First-principles data

Within DFT (PBEsol), In₂Si₅ [R3̄m] is found to have a conventional cell volume (hexagonal axes) of 396.9 Å³ and a number of formula units Z of 3.

AlMo₂(BO₃)₃ [C2/c] was studied in r2SCAN+U, where its conventional cell volume equals 564.6 Å³ and its number of formula units Z equals 4.

Within DFT (r2SCAN), Cm3Ta2N6 [I4/mmm] is found to have a conventional cell volume (22 atoms) of 314.4 Å³.

Within PW91, half-Heusler ScNiBi [F4̄3m] is found to have a volume of the conventional unit cell (12 atoms) of 244.4 Å³.

Within DFT (PBE), B2 YIr [Pm3̄m] is found to have a volume of the unit cell of 40.40 Å³ and a number of atoms in the cell of 2.

Within PET-OMat-S+D3(BJ) (machine-learned potential), C14H14N4O6 [P-1] is found to have a cell volume (Z = 1) of 335.6 Å³.

Cs2SnSb2 [Ibam] was studied in DFT (r2SCAN), where its unit cell volume equals 962.0 Å³, its number of formula units Z equals 4 and its volume per atom equals 48.10 Å³.

Within DFT (PBEsol), Cs₂PdSe₂ [Immm] is found to have a unit cell volume (10 atoms) of 311.3 Å³.